Calculated properties

Q: What does rVV10 give for HfTaSe in P4/nmm?
A: The electronic density of states near the Fermi level (within about 0.2 eV) is 0.666 states/eV per atom, the Voigt–Reuss–Hill shear modulus is 46.14 GPa, the polycrystalline Young's modulus (Hill) is 113.8 GPa, the elastic constant C11 is 200.0 GPa, the elastic constant C12 is 88.96 GPa and the elastic constant C13 is 34.14 GPa.

Task: estimate the r2SCAN+SOC result for HfTi3N2 in Imma.
Answer: electronic density of states near the Fermi level (within about 0.4 eV) 0.456 states/eV per atom

Q: What does r2SCAN give for tetragonal ScMg₂SnC in P4/mmm?
A: The Sc 3d electron count per atom (filled states) is 1.9, the DOS-weighted average of E − EF over occupied Sc 3d states is -2.04 eV, the Sn 5s electron count per atom (filled states) is 1.6, the DOS-weighted average of E − EF over occupied Sn 5s states is -7.41 eV, the Sn 5p electron count per atom (filled states) is 3.7 and the DOS-weighted average of E − EF over occupied Sn 5p states is -2.08 eV.

Q: What does HSE06 give for the chlorine–silicon complex (Cl_{O}–Si_{Zr}) in monoclinic ZrO₂?
A: The total spin moment for q = +1 is 0 μB and the total spin moment for q = -1 is 0 μB.

Q: What does r2SCAN give for orthorhombic WNi₂Rh in Pnma?
A: The Fermi-level density of states g(EF) in the presence of SOC is 0.64 per eV per atom and the E_coh with spin-orbit coupling is 5.64 eV per atom.

Q: What does PBEsol give for cubic MnCo₂In in Fm3̄m (remark: without LO-TO splitting)?
A: The maximum zone-center phonon frequency (no LO-TO splitting) is 249 1/cm.

Q: What does r2SCAN+rVV10 give for monoclinic Tl₃Pb₂NpS₆ in C2/m?
A: The Tl 6s electron count per atom (filled states) is 1.9, the occupied Tl 6s band centre relative to the VBM is -4.09 eV, the Tl 6p electron count per atom (filled states) is 0.9, the Pb 6s electron count per atom (filled states) is 1.9, the occupied Pb 6s band centre relative to the VBM is -6.58 eV and the Pb 6p electron count per atom (filled states) is 1.5.

Task: estimate the r2SCAN+rVV10 result for tetragonal Y₃Ge₅Br in I4̄m2.
Answer: mean atomic volume 21.9 Å3/atom

Q: What does r2SCAN+rVV10 give for YTe5 in Cmcm?
A: The E_exf is 16.9 meV Å⁻², the E_exf is 77 meV atom⁻¹, the monolayer DOS at EF is 0.26 per eV per atom, the single-layer work function Φ is 5.40 eV and the vertical distance between the top and bottom atoms of a layer is 6.40 angstrom.

Task: estimate the r2SCAN + spin-orbit coupling result for tetragonal Sc₄Co₃In in P4/mmm.
Answer: μ₀M_spin 0.12 T

Task: estimate the r2SCAN+U result for triclinic Fe₃Cr₂Ti(PO₄)₆ in P1.
Answer: opposite-spin valence band edge below the VBM 2.41 eV and conduction band edge splitting ΔEc between spin channels 0.30 eV

Task: estimate the r2SCAN + spin-orbit coupling result for holes in orthorhombic Bi₂Te₃ in Fmm2 (remark: The undoped crystal's own electrons and holes change the coefficient by 10 μV/K or more up to 10¹⁹ per cm³ at 300 K, up to 10²⁰ at 600 K and up to 10²⁰ at 900 K, and the second set's often at heavier doping and lower temperature too. Those values, of which some even have their sign reversed, hang on the gap, and on giving electrons and holes the same relaxation time. r2SCAN usually makes a gap too narrow. HSE06 gives these bands a gap of 0.17 eV).
Answer: thermopower at 900 K for a doping level of 1e+18 cm⁻³ -35 uV/K, thermopower at 900 K for a doping level of 1e+20 cm⁻³ 150 uV/K and thermopower at 900 K for a doping level of 1e+21 cm⁻³ 138 uV/K